DFT results

Task: estimate the r²SCAN result for MgRuPt6 (C2/m).
Answer: abs(m_spin) on Ru (SOC) 1.49 Bohr magnetons, abs(m_spin) on Pt (SOC) 0.14 Bohr magnetons and total spin moment (SOC included) 2.31 μB per formula unit

Task: estimate the r²SCAN result for Fe5Ir7 (Cmmm).
Answer: heat of formation -0.06 eV/atom

Q: What does r²SCAN give for Cu₅Pd₆Mg (Cmmm)?
A: The CIELAB lightness L* is 82, the CIELAB a* (+ red, − green) is 0.00, the colour coordinate b* is 4 and the CIELAB chroma C* is 4.

Task: estimate the r²SCAN result for SnRh₃Sc₂ (P3̄m1).
Answer: electric field gradient (EFG) Vzz at tin nuclei -0.63 ×10²¹ V/m² and Sn-site field-gradient asymmetry parameter 0.00

Task: estimate the r²SCAN result for BiGaO3 (R-3).
Answer: ρ 7.01 g/cm3, energy relative to competing phases 66 meV per atom and crystal binding energy relative to isolated atoms 4.36 eV/atom

Q: What does r²SCAN give for a self-trapped hole in SrGe2P2 (P42mc) (remark: no self-trapped carrier was found)?
A: The EST is 0.00 eV.

Task: estimate the r²SCAN result for GaSrF₆ (R3̄m).
Answer: volume 12.6 Å3/atom

Task: estimate the r²SCAN result for SnHfO₄ (Cmmm).
Answer: convex hull distance ΔE_hull 26 meV per atom, crystal binding energy relative to isolated atoms 6.31 eV/atom, ρ 8.09 g/cm3 and spin-orbit-corrected formation energy per atom -2.803 eV/atom

Q: What does PET-MAD-S 1.6 (machine-learned potential) give for Sn₃AlNb₂ (Fdd2)?
A: The lowest zone-center optical phonon frequency (negative if imaginary) is 34.33 1/cm.

Task: estimate the PET-MAD-S 1.6 (machine-learned potential) result for ZnMgPoTe (Cc).
Answer: lowest zone-center optical phonon frequency (negative if imaginary) 48.52 1/cm

Q: What does r²SCAN give for westerveldite (FeAs) (remark: metallic, and in good metals electrons carry most of the heat)?
A: The bulk/shear modulus ratio is 1.08, the longitudinal sound velocity is 5.22 km/s, the speed of sound (transverse waves) is 3.36 km/s, the average sound velocity is 3.68 km/s, the characteristic Debye temperature Θ is 455 K and the amorphous limit of the lattice thermal conductivity is 1.1 W/(m·K).

Task: estimate the GGA-PBEsol result for CuAl3Sb2Te2 (P-4m2).
Answer: Debye temperature from elastic constants 259.7 K

Q: What does r2SCAN+rVV10 give for Ca₃Ba₃As₄P₂ (P6̄2m)?
A: The electron effective mass m* is 0.39 m_0.

Task: estimate the r2SCAN+rVV10 result for AuFrI₃ (I4/mmm).
Answer: Au 5d orbital occupancy per atom 9.5, centre of gravity of the occupied Au 5d states with respect to the top of the valence band -3.61 eV, I 5p orbital occupancy per atom 5.4 and centre of gravity of the occupied I 5p states with respect to the top of the valence band -1.78 eV

Q: What does HSE06 give for ZrScSi₂P₂ (P4mm) (same cell size and shape as ScZrSi₂As₂)?
A: The calculated electronic band gap is 0.00 eV.

Q: What does WC give for PdPtFe₅Mn (Amm2)?
A: The calculated electronic band gap is 0.00 eV.